Simulation summary

Ba2Br2CrSe2 (I4/mmm); r2SCAN+rVV10; cell volume V (14 atoms): 427.3 Å³
B2 AuZn; DFT (PBEsol); unit cell volume (2 atoms): 30.66 Å³; volume per atom: 15.33 Å³
MgO3Si post-perovskite; MACE-MPA-0 (machine-learned potential); unit cell volume (Z = 4): 168.7 Å³; volume per atom: 8.435 Å³
Ba2CdCu (R3m); HISS; cell volume V (hexagonal axes): 512.5 Å³; number of atoms in the cell: 12
CrN2Zn (P63mc); WC; unit cell volume (8 atoms): 73.11 Å³
GeMn2Si (P21); DFT (PBE); unit cell volume: 97.98 Å³; number of formula units Z: 2
antiperovskite FeNNi3; DFT (PBE); conventional cell volume (Z = 1): 53.10 Å³
F3In3O3W (R3); PET-OMat-S (machine-learned potential); volume of the conventional unit cell (hexagonal axes, Z = 3): 558.5 Å³
As4VW (C2/m); OFR2; conventional cell volume: 391.7 Å³; number of atoms in the cell: 24; volume per atom: 16.32 Å³
Ba2CuPd3Zn4 (C222); HSE06 hybrid DFT; cell volume V: 431.5 Å³; number of atoms in the cell: 20; volume per atom: 21.58 Å³
BCRb (P63/mmc); r2SCAN meta-GGA; volume of the conventional unit cell: 77.28 Å³; number of formula units Z: 2
P2S2SeY4 (P-42m); DFT (PBE); unit cell volume: 272.2 Å³; number of formula units Z: 1
Cu2AlBSe4 (I-4); SevenNet-l3i5+D3(BJ) (machine-learned potential); cell volume V: 303.7 Å³; number of atoms in the cell: 16
CIn2S (P-4m2); DFT (PBEsol); unit cell volume: 81.82 Å³; number of formula units Z: 1
AlGeLaN2O2 (P3m1); MACE-MPA-0 (machine-learned potential); cell volume V (Z = 1): 104.3 Å³
Ge31TcTe8Se24 (R3m); r2SCAN+rVV10; unit cell volume (hexagonal axes): 4664 Å³; number of formula units Z: 3
FOP (Pna21); r2SCAN+D3(BJ) (remark: doubtful: two programs disagree under rVV10); volume of the unit cell: 194.7 Å³; number of atoms in the cell: 12; volume per atom: 16.22 Å³
SiSe2 (Ibam); HSE06+D3; unit cell volume: 359.5 Å³; number of formula units Z: 4
α-GeTe (R3m); r2SCAN+rVV10; unit cell volume (hexagonal axes): 163.0 Å³; number of formula units Z: 3
S4SnZr (P2/m); r2SCAN+rVV10; volume of the conventional unit cell (6 atoms): 138.6 Å³
Nb6TiZr2 (Fmmm); DFT (PBEsol) (remark: doubtful: it relaxed to a cell whose proportions differ from the given one's by over 8%); volume of the unit cell: 661.6 Å³; number of atoms in the cell: 36
Ge5Mo3Si (C2); r2SCAN meta-GGA; unit cell volume: 265.6 Å³; number of atoms in the cell: 18
AlClSe (Pmmn); r2SCAN+D3(BJ); conventional cell volume (6 atoms): 128.2 Å³
scheelite-type HfSiO4 (I41/a); DFT (PBEsol); volume of the conventional unit cell: 230.2 Å³; number of atoms in the cell: 24
O6Pb2TiZr (P4mm); SCAN; unit cell volume: 135.9 Å³; number of atoms in the cell: 10
Sr2Rh3CuGa4 (P-4m2); r2SCAN meta-GGA; unit cell volume (10 atoms): 189.4 Å³
Ag7Al8Ni (Pm-3m); EAM (force field); cell volume V: 279.3 Å³; number of atoms in the cell: 16
Ca4Pt (P2/m); HSE06 hybrid DFT; cell volume: 187.9 Å³; number of formula units Z: 1
MoN4Zn3 (I-42m); r2SCAN meta-GGA; volume of the unit cell (Z = 2): 192.8 Å³
L12 CuPt3 (Pm-3m); DFT (PBE); conventional cell volume (4 atoms): 59.06 Å³
Cl4CoLi2 (Cmmm); MACE-MPA-0 (machine-learned potential); cell volume V: 276.4 Å³; number of formula units Z: 2; volume per atom: 19.74 Å³
Ga2AlAsSb2 (Imm2); PET-OMat-S (machine-learned potential); unit-cell volume (12 atoms): 333.2 Å³